Formula & Space group & System & measured & Method & Remark & Result \\
\hline
fcc Ar & Fm-3m & - & band gap = 14.16 eV (solid) & HSE06+D3 & - & theoretical band gap 10.16 eV \\
half-Heusler NbRuSb & - & As_Sb, at the defect's most favorable μ limit & - & r²SCAN with HSE06 band edges & - & ΔEf(q = 0) with the Fermi energy at the VBM 0.24 eV \\
Ta10Nb & C2/m & (001) surface, 14.2 Å film & - & HSE12s & doubtful: it includes the strain energy of another functional's geometry & surface energy 2.84 J m-2 \\
LaCu4Ge2 & Cmmm & - & - & r2SCAN meta-GGA & - & ε″ (interband, 3 eV) 11; ε″ (interband, 5 eV) 8.9 \\
Ca6Tc2N6H & No. 148 & - & - & r2SCAN meta-GGA & - & μ_0M_s 0.028 T; spin polarization at the Fermi level 6 % \\
Hf3Cr2N5 & No. 139 & - & - & PBEsol+DMFT & - & largest long-lived d-shell local moment in the paramagnetic state 2.979 μB; largest instantaneous d-shell magnetic moment 3.266 μB \\
IrPdCuGa & No. 216 & at 2.5 GPa & - & GGA-PBEsol & without LO-TO splitting & ω_max(Γ) 222 cm-1 \\
Be2PN3 & Cmc21 & Mn on Be's site & - & r²SCAN with HSE06 band edges & - & (2-/3-) triple acceptor level above the valence band 6.14 eV; (2-/3-) triple acceptor level below the conduction band 0.19 eV \\
SiSeS & C2/m & F on S's site & - & HSE06 hybrid DFT & - & (1+/0) donor level above the valence band 1.23 eV; (1+/0) donor level below the conduction band 1.91 eV; (0/1-) acceptor level above the valence band 2.13 eV; (0/1-) acceptor level below the conduction band 1.01 eV \\
LaSm5IrSe2 & Amm2 & on the lattice of LaLu5IrSe2 & - & GGA-PBEsol & - & magnetic moment 3.54 μB/atom \\
Nb2TiN3 & Immm & +3% biaxial strain in the (100) plane, other dimensions held & - & PET-OMat-S (machine-learned potential) & - & strain energy per atom 36.23 meV per atom; ⟨σ∥⟩ (tension positive) 16.70 GPa \\
ZnAl2Se4 & No. 156 & - & - & r2SCAN meta-GGA & - & magnetic moment 0.00 μB/atom \\
KPr(SeO4)2 & P21/c & - & - & r2SCAN meta-GGA & - & electric field gradient Vzz at K 0.93 ×10²¹ V/m²; quadrupole asymmetry parameter for potassium 0.96; absolute value of the nuclear quadrupole coupling constant of potassium 1.35 MHz; position of the highest-frequency peak in the potassium NQR spectrum 0.774 MHz \\
YCl3 & No. 12 & electrons in the conduction band & - & HSE06 + SOC & - & maximum PF/τ at room temperature 15 ×10¹⁰ W/(m K² s); maximum PF/τ at 600 K 31 ×10¹⁰ W/(m K² s); maximum PF/τ at 900 K 40 ×10¹⁰ W/(m K² s) \\
Ga3AlP3Sb & P3m1 & Zn substituting for Al (next to 3 P and 1 Sb), 1 in 6 & - & r2SCAN meta-GGA & - & theoretical occupied-unoccupied gap 0.000 eV \\
CsU(AsO4)2 & P-3m1 & - & - & HSE06 hybrid DFT & - & theoretical band gap 3.93 eV \\
VNi7 & Fm-3m & +3% biaxial strain in the (001) plane & - & DFT-LDA & doubtful & volume 10.4 A^3/atom \\
amorphous P0.9Pr0.1O2.4 on GaN & - & - & - & r²SCAN with hybrid band edges & a learned potential made the glass; this method failed a lab check: barrier for electrons; 4f levels left out & conduction band offset (CBO, barrier for electrons) 5.148 eV \\
LiRuF6 & No. 148 & - & - & r2SCAN meta-GGA & - & largest magnetic moment from the spin density integrated over an atomic sphere 1.62 μB \\
cubic zinc gallate (100) covered by hexagonal rhodium monotelluride (10-10), fit 2 & - & - & - & r²SCAN+rVV10 & this method failed a lab check: work of separation & work per unit area to separate the interface into two free surfaces 1.03 J m-2 \\
Fm-3m LaSb(100) on I4/mcm Cr5B3(112) & - & - & - & r²SCAN+rVV10 & - & work per unit area to separate the interface into two free surfaces 2.45 J m-2; shortest film–substrate distance 2.36 Å; interfacial contact potential -1.26 eV \\
famatinite-type Cu3AsSe4 & - & +1.6% axial strain along [001] at fixed cross-section & unstrained Cu3AsSe4 (I-42m): band gap = 0.88 eV (298 K) & PBEsol+SOC & - & theoretical band gap 0.00 eV \\
(010)-oriented GaAl2PSb2 surface & No. 8 & 8.4 Å slab & - & HSE06 hybrid DFT & - & average nearest-neighbor distance 2.448 Å; slab thickness between the outermost nuclei 7.010 Å; shortest interatomic distance d_min 2.319 Å \\
CaYIr4 & No. 216 & - & - & GGA-PBEsol & doubtful & ρ(300 K) 127.3 uOhm cm \\
a-Te-S-Sb (27 at.% S and 16 at.% Sb, balance Te) & - & - & - & r²SCAN+rVV10 & a learned potential made the glass & density 5.10 g/cc \\
NASICON CuTi2(PO4)3 & - & O 1s XPS peak, reference: IrO2, in space group 136 & - & r2SCAN meta-GGA & - & core-level-to-VBM binding energy difference 531.34 eV; binding energy shift ΔEB 1.34 eV; ΔBE (initial-state contribution) -0.73 eV; final-state contribution to the core-level shift 2.07 eV \\
C5H9N2NaO6 & No. 2 & - & - & r²SCAN+rVV10 & - & 44 component of the elastic stiffness tensor in Voigt notation 3.1 GPa; 55 component of the elastic stiffness tensor in Voigt notation 9.0 GPa; 66 component of the elastic stiffness tensor in Voigt notation 6.6 GPa; 14 component of the elastic stiffness tensor in Voigt notation -2.0 GPa; 15 component of the elastic stiffness tensor in Voigt notation 2.6 GPa; 16 component of the elastic stiffness tensor in Voigt notation -9.1 GPa \\
LiCuO & I4/mmm & Zn on Cu's site, in the growth that favours it most & - & r²SCAN with HSE06 band edges & - & defect formation energy E^f for a mid-gap Fermi level 1.67 eV \\
21R-SiC & - & H_i & - & r²SCAN with HSE06 band edges & - & (1+/1-) transition level above the valence band 1.83 eV; (1+/1-) transition level below the conduction band 0.91 eV \\
(110)-oriented rock salt PbTe surface & - & 13.7 Å slab & - & r2SCAN meta-GGA & - & average nearest-neighbor distance 3.081 Å; slab thickness between the outermost nuclei 11.85 Å; shortest interatomic distance d_min 3.061 Å \\
γ-Ca3(PO4)2 & - & V_Ca, multiplicity 6, Wyckoff letter c, fractional position 0, 0, 0.2 & - & HSE06 hybrid DFT & - & (1+/0) donor level above the valence band 0.34 eV; (1+/0) donor level below the conduction band 7.15 eV; (0/1-) acceptor level above the valence band 0.77 eV; (0/1-) acceptor level below the conduction band 6.72 eV; (1-/2-) double acceptor level above the valence band 0.84 eV; (1-/2-) double acceptor level below the conduction band 6.65 eV \\
rock salt CdO & - & F_O, at the defect's most favorable μ limit & - & r²SCAN with HSE06 band edges & Its formation energy is below zero at every Fermi level, so either the crystal takes up this defect in bulk, or a competing phase that would limit it isn't listed & defect formation energy E^f for a mid-gap Fermi level -1.44 eV \\